{"formula": "monolayer WSe2 on NiSi2(111)", "xc": "r2SCAN+rVV10", "unrelaxed work of separation [J/m²]": 0.358, "spacing [Å]": 3.22, "work function of the contact [eV]": 4.64, "change of vacuum level on adding the sheet [eV]": -0.214}
{"formula": "1L-WSe2/Ca2N interface", "xc": "r2SCAN+rVV10", "unrelaxed work of separation [J/m²]": 1.38, "spacing [Å]": 2.69, "work function of the contact [eV]": 3.58, "change of vacuum level on adding the sheet [eV]": 0.650}
{"formula": "monolayer Bi2Te3 on RuO2(110)", "xc": "r2SCAN+rVV10", "unrelaxed work of separation [J/m²]": 0.539, "spacing [Å]": 2.02, "work function of the contact [eV]": 5.50, "change of vacuum level on adding the sheet [eV]": -0.781}
{"formula": "monolayer GaTe on CuZn(110)", "xc": "r2SCAN+rVV10", "unrelaxed work of separation [J/m²]": 0.415}
{"formula": "1L-PdS2/Os(0001) interface", "xc": "r2SCAN+rVV10", "remark": "the sheet didn't stay whole", "unrelaxed work of separation [J/m²]": 2.07, "spacing [Å]": 2.24, "work function of the contact [eV]": 5.47, "change of vacuum level on adding the sheet [eV]": -0.501}